Crystal & Space group & Theory & Remark & Largest principal hole effective mass (HSE06) [m_e] \\
\hline
mercury tin sulfide (HgSnS$_3$) & P2$_1$/m & HSE & or more & 50 \\